Formula  Symmetry  Theory  Result
In4 N3 P1  No. 8  MS0  cell volume V 574.9 Å³; number of formula units Z 4
NiCu4Al2  R3m  r²SCAN+rVV10  cell volume V (hexagonal axes, Z = 3) 254.6 Å³; volume per atom 12.12 Å³
Br1 I1 Si2  No. 156  r²SCAN+rVV10  cell volume V 115.6 Å³; number of formula units Z 1; volume per atom 28.90 Å³
As3 Ge4 Li4 P1  No. 160  r²SCAN  cell volume V (hexagonal axes) 719.6 Å³; number of formula units Z 3; volume per atom 19.99 Å³
Ba1 Cl4 Zn1  No. 52  r²SCAN+rVV10  volume of the unit cell (24 atoms) 670.6 Å³
CdHfO3  Cm  GGA-PBE  unit cell volume (Z = 4) 257.9 Å³
Ac1 La1 Na2 Se4  No. 10  r²SCAN  volume of the conventional unit cell (Z = 1) 237.0 Å³
ZrGeO4  Pmn21  GGA-PBEsol  cell volume (12 atoms) 133.0 Å³